According to r²SCAN, Sr2CaPd4Sb3 in P-4m2 has a ΔE_hull of 47 meV per atom, an E_coh of 3.87 eV per atom, a total DOS at the Fermi energy of 0.46 per eV per atom, a bare electronic specific heat coefficient γ of 10.8 mJ/(mol K²), a mass density of 6.98 g/cm3 and a ΔHf (incl. SOC) of -0.896 eV per atom. According to r2SCAN+U+rVV10, KMoBr6 (potassium molybdenum bromide) in C2/c has a ΔE_hull of 106 meV per atom, a total DOS at the Fermi energy of 0.09 per eV per atom, a bare electronic specific heat coefficient γ of 1.68 mJ/(mol K²) and a mass density of 4.15 g/cm3. According to r²SCAN, Pd8AuIn2 in C2/m has a ΔE_hull of 36 meV per atom, an E_coh of 4.08 eV per atom, a total DOS at the Fermi energy of 0.40 per eV per atom, a bare electronic specific heat coefficient γ of 10.4 mJ/(mol K²), a mass density of 12.07 g/cm3 and a ΔHf (incl. SOC) of -0.355 eV per atom. According to r²SCAN, La3NiZn intermetallic in C2/m has a ΔE_hull of 24 meV per atom, an E_coh of 3.82 eV per atom, a total DOS at the Fermi energy of 0.78 per eV per atom, a bare electronic specific heat coefficient γ of 9.20 mJ/(mol K²) and a mass density of 6.90 g/cm3. According to PBEsol+DMFT, HfTiAs (hafnium titanium arsenide) in P-62m has a Sommerfeld coefficient γ of 7.017 mJ/(mol K²). According to r²SCAN, ScHfTi2Sb2 in I4mm has a ΔE_hull of 6 meV per atom, an E_coh of 4.84 eV per atom, a total DOS at the Fermi energy of 0.46 per eV per atom, a bare electronic specific heat coefficient γ of 6.60 mJ/(mol K²), a mass density of 7.56 g/cm3 and a ΔHf (incl. SOC) of -0.694 eV per atom. According to r2SCAN+rVV10, a-Hf0.57Zr0.23Ta0.15Si0.05O2.075 (remark: a learned potential made the glass) has a S_vib at room temperature of 2.36 k_B per atom and a zero-point vibrational energy (ZPVE) of 70.1 meV per atom. At the r²SCAN level, Cu10Sn3 with Au on 2 of 20 Cu sites and Ga on 2 of 6 Sn sites shows a reaction volume change ΔV/V0 (elements → compound) of -7.50 %, a ΔHf of -0.0267 eV/atom and a reaction energy for formation from competing phases of 0.042 eV/atom. According to r²SCAN, TiPd5Pt6 intermetallic in Immm has a ΔE_hull of 4 meV per atom, an E_coh of 5.28 eV per atom, a total DOS at the Fermi energy of 1.18 per eV per atom, a bare electronic specific heat coefficient γ of 33.5 mJ/(mol K²), a mass density of 16.12 g/cm3 and a ΔHf (incl. SOC) of -0.338 eV per atom. According to r2SCAN+U+rVV10, CrI2F2 in Cmmm has a ΔE_hull of 124 meV per atom, a total DOS at the Fermi energy of 0.19 per eV per atom, a bare electronic specific heat coefficient γ of 2.30 mJ/(mol K²), a mass density of 4.85 g/cm3 and a ΔHf (incl. SOC) of -1.648 eV per atom. According to r²SCAN, ScTi3Rh4 in P4/mmm has a ΔE_hull of 43 meV per atom, an E_coh of 5.82 eV per atom, a total DOS at the Fermi energy of 0.99 per eV per atom, a bare electronic specific heat coefficient γ of 18.72 mJ/(mol K²) and a mass density of 8.20 g/cm3. At the r2SCAN+rVV10 level, Fr3TlAs (francium thallium arsenide) in Cmcm shows a ΔE_hull of 39 meV per atom, a total DOS at the Fermi energy of 0.55 per eV per atom, a bare electronic specific heat coefficient γ of 6.50 mJ/(mol K²), a mass density of 6.19 g/cm3 and a ΔHf (incl. SOC) of -0.338 eV per atom.